Mg2Rh3P in Cmmm, no spin by r2SCAN → formation energy per atom -0.62 eV/atom
orthorhombic RbKReH$_9$ in Pnma, #62 by r2SCAN → formation energy per atom -0.31 eV/atom